Compound, Symmetry, Theory, Bare plasma frequency ω_pl [eV], rms band velocity at the Fermi level [×10⁵ m/s], Resistivity–mean free path product (ρλ) [×10⁻¹⁶ Ω m²], Lowest plasma frequency ω_p [eV], Largest intraband plasma frequency [eV], ρλ product along the best axis [×10⁻¹⁶ Ω m²]
Ni5ZnSb, "P4/mmm, no. 123", r2SCAN meta-GGA, 3.16, 2.66, 18.1, 3.12, 3.18, 16.3